{"compound": "Ac4Rh6Pd7", "space_group": "Im-3m, #229", "method": "DFT (r2SCAN)", "volume of the unit cell (Z = 2) [Å³]": 662.3}
{"compound": "CuAl3", "space_group": "R-3m, #166", "method": "DFT (PBEsol)", "volume of the unit cell (hexagonal axes, 12 atoms) [Å³]": 177.7}
{"compound": "Li4Cu8GeSi3", "space_group": "Pm-3m, #221", "method": "DFT (r2SCAN)", "volume of the unit cell [Å³]": 188.5, "number of atoms in the cell": 16, "volume per atom [Å³]": 11.78}
{"compound": "Cs3TlI4", "space_group": "R-3m, #166", "method": "r2SCAN+rVV10", "volume of the unit cell (hexagonal axes, 24 atoms) [Å³]": 1260}
{"compound": "cerussite (PbCO3)", "space_group": "Pnma, #62", "method": "r2SCAN0", "volume of the unit cell [Å³]": 267.0, "number of atoms in the cell": 20}
{"compound": "MgCd2MnTe4", "space_group": "Pmm2, #25", "method": "r2SCAN+rVV10", "volume of the unit cell (8 atoms) [Å³]": 266.8}
{"compound": "SnGe3Si8", "space_group": "P3m1, #156", "method": "GFN1-xTB (tight binding)", "volume of the unit cell (12 atoms) [Å³]": 278.8}
{"compound": "Tm3Co2Ge4", "space_group": "C2/m, #12", "method": "DFT (r2SCAN)", "volume of the unit cell [Å³]": 324.0, "number of formula units Z": 2}
{"compound": "TaMoSe4", "space_group": "P-6m2, #187", "method": "rev-vdW-DF2", "volume of the unit cell [Å³]": 127.7, "number of atoms in the cell": 6}
{"compound": "Sr4OSe3", "space_group": "P4/mmm", "method": "DFT (r2SCAN)", "volume of the unit cell (8 atoms) [Å³]": 223.7, "volume per atom [Å³]": 27.96}
{"compound": "W3Si2", "space_group": "P4/mbm, #127", "method": "r2SCAN+D3(BJ)", "volume of the unit cell (10 atoms) [Å³]": 141.0}
{"compound": "SrAg2Si2", "space_group": "I4/mmm, #139", "method": "DFT (r2SCAN)", "volume of the unit cell (Z = 2) [Å³]": 202.1, "volume per atom [Å³]": 20.21}
{"compound": "Li2Cu2PuS4", "space_group": "C2/m, #12", "method": "DFT (r2SCAN)", "volume of the unit cell (18 atoms) [Å³]": 334.4}
{"compound": "Ti2MoGe6", "space_group": "C222, #21", "method": "DFT (r2SCAN)", "volume of the unit cell (18 atoms) [Å³]": 278.5}
{"compound": "TiNi4", "space_group": "R-3m", "method": "DFT (PBEsol)", "volume of the unit cell (hexagonal axes) [Å³]": 169.7, "number of atoms in the cell": 15}
{"compound": "hexagonal diamond Si", "method": "CAM-B3LYP", "volume of the unit cell (4 atoms) [Å³]": 80.32}
{"compound": "RuPdNi2Ge2", "space_group": "P4mm", "method": "hybrid DFT (HSE06)", "volume of the unit cell [Å³]": 78.03, "number of formula units Z": 1, "volume per atom [Å³]": 13.00}
{"compound": "In3Te4", "space_group": "R-3m", "method": "r2SCAN+rVV10", "volume of the unit cell (hexagonal axes) [Å³]": 650.6, "number of atoms in the cell": 21, "volume per atom [Å³]": 30.98}
{"compound": "Ag2PdO3", "space_group": "P63cm, #185", "method": "DFT (r2SCAN)", "volume of the unit cell (Z = 4) [Å³]": 322.3}
{"compound": "Hf10Sn7", "space_group": "P-31m, #162", "method": "DFT (r2SCAN)", "volume of the unit cell (Z = 1) [Å³]": 371.3}
{"compound": "zinc-blende SiGe", "space_group": "F-43m, #216", "method": "GFN1-xTB (tight binding)", "volume of the unit cell [Å³]": 185.1, "number of atoms in the cell": 8}
{"compound": "CdHg3Te4", "space_group": "Pmn21, #31", "method": "Stillinger-Weber (force field)", "volume of the unit cell [Å³]": 540.3, "number of atoms in the cell": 16}
{"compound": "Sr2TaSnO6", "space_group": "P4/mmm, #123", "method": "DFT (PBEsol)", "volume of the unit cell [Å³]": 141.0, "number of atoms in the cell": 10, "volume per atom [Å³]": 14.10}
{"compound": "Sn3Te2I2", "space_group": "C2/m, #12", "method": "DFT (PBEsol)", "volume of the unit cell [Å³]": 502.7, "number of atoms in the cell": 14}